DFT results

formula; space group; method; remark; volume of the conventional unit cell [Å³]; number of atoms in the cell
CsBi4Te6; C2/m; revPBE; it relaxed far from the starting structure; 3611; 88